Computed values

According to the study of adsorption in BEEF-vdW (on RPBE's structures), a (110)-oriented surface of triiron silicide (Fe₃Si) in Fm3̄m has a Bayesian error estimate σ for the adsorption energy of oxygen (BEEF-vdW) of 0.21 eV.